Calculated properties

CePt$_2$ [Fd$\bar{3}$m] by r2SCAN → net spin moment 0.34 μB per atom
Ti$_2$V$_5$W$_5$Cd$_6$ [Amm2] by r2SCAN → net spin moment 0.00 μB per atom
Fe$_3$Co$_2$Ni [C2/m], under 9 GPa pressure by r2SCAN → net spin moment 1.99 μB per atom
BaMnFeF$_7$ [P2$_1$/c] by r²SCAN+U → net spin moment 0.00 μB per atom
CeHO [R-3m] by r2SCAN → net spin moment 0.00 μB per atom
Sc$_3$Mg$_4$Ag [P4/mmm] by r2SCAN → net spin moment 0.00 μB per atom
Y$_2$Mn$_2$Si$_2$C [C2/m] by r2SCAN → net spin moment 0.00 μB per atom
Ac2CoSi [R3m] by optB86b-vdW → net spin moment 0.00 μB per atom
Ta$_4$Ir$_5$ [I4/mmm] by r2SCAN → net spin moment 0.00 μB per atom
BaNi$_2$SiO$_6$ [P$\bar{1}$] by r²SCAN+U (remark: the magnetic order is undecided) → net spin moment 0.15 μB per atom
GaGeSb [Imma] by r²SCAN+rVV10 → net spin moment 0.00 μB per atom
Co$_2$UN$_2$ [Pmmn] by r2SCAN (remark: the magnetic order is undecided) → net spin moment 0.57 μB per atom
CrPt$_6$Sb [P4/mmm] by r2SCAN → net spin moment 0.49 μB per atom
CsBa$_2$Ti$_2$F$_{11}$ [I$\bar{4}$m2] by r²SCAN+U → net spin moment 0.12 μB per atom
CaMgCo$_4$ [F$\bar{4}$3m], +1.5% uniaxial deformation along [001], cell otherwise fixed by r²SCAN+rVV10 → net spin moment 0.99 μB per atom
Cr5As4 [I4/m] by r2SCAN → net spin moment 0.00 μB per atom